Computed values

formula  space group  theory  remark  result
Sr3NBi  Pm-3m, #221  GGA-PBE  -  unit cell volume 145.3 Å³; number of atoms in the cell 5
Ni2OsIr3  P4/mmm  r²SCAN  -  unit cell volume 78.12 Å³; number of atoms in the cell 6
orthorhombic GdNiO3  -  r2SCAN+U  -  unit cell volume 217.0 Å³; number of formula units Z 4
CaTi2O4 (calcium titanium oxide)  Cmcm, #63  PET-OMat-S (machine-learned potential)  -  unit cell volume 306.4 Å³; number of atoms in the cell 28; volume per atom 10.94 Å³
cubic perovskite LaScO3  Pm-3m  GGA-PBEsol  -  unit cell volume 65.39 Å³; number of atoms in the cell 5
V4WRu  Cmmm  r²SCAN  -  unit cell volume 163.1 Å³; number of formula units Z 2
ordered GaAs0.5Sb0.5  P3m1, #156  HISS  -  unit cell volume 202.4 Å³; number of atoms in the cell 8; volume per atom 25.30 Å³
ScMnNS  P4/mmm, #123  mBEEF  -  unit cell volume (4 atoms) 56.82 Å³
Co4HfV3  Im-3m  HSE  -  conventional cell volume (16 atoms) 214.9 Å³; volume per atom 13.43 Å³
ZrCr2Se (zirconium chromium selenide)  Cmcm, #63  HSE  not the ground state; doubtful  cell volume 251.3 Å³; number of formula units Z 4; volume per atom 15.71 Å³
Sc5Co2C7  Cmmm  GGA-PBE  -  cell volume V (28 atoms) 322.8 Å³
Cd5STe4  Imm2  GGA-PBEsol  -  unit cell volume 641.8 Å³; number of atoms in the cell 20